Simulation summary

* Lu2NiAl4Si2 [I4/mmm]: r²SCAN unit cell volume (18 atoms) 308.8 Å³
* RuSiV [F4̄3m]: MACE-MPA-0 (machine-learned potential) unit cell volume (Z = 4) 191.0 Å³
* CrNiV₆ [Cmmm]: r²SCAN unit cell volume (Z = 2) 200.6 Å³, volume per atom 12.54 Å³
* Ag₂NbTaTe₅ [P1̄]: r2SCAN+rVV10 unit cell volume (Z = 8) 1839 Å³
* FeMnSc [Imma]: r²SCAN unit cell volume (Z = 4) 186.5 Å³
* Cu₃Ta [P4/mmm]: r²SCAN unit cell volume 158.3 Å³, number of formula units Z 3, volume per atom 13.19 Å³
* distorted inverse spinel lithium copper vanadate: GGA-PBE unit cell volume 300.4 Å³, number of atoms in the cell 28
* HMgRaSb [P3m1]: HSE unit cell volume 108.3 Å³, number of formula units Z 1
* Au₂Nb [I4/mmm]: BLYP unit cell volume (Z = 2) 114.1 Å³, volume per atom 19.02 Å³
* ordered Hf₀.₂₅Ti₀.₇₅S₀.₅SeTe₀.₅ [Cm]: rev-vdW-DF2 unit cell volume 558.6 Å³, number of atoms in the cell 24
* CTiO4 [F-43m]: MACE-MPA-0 (machine-learned potential) unit cell volume (Z = 4) 395.2 Å³
* Al₄BNP₄ [R3m]: B3PW91 unit cell volume (hexagonal axes) 495.5 Å³, number of atoms in the cell 30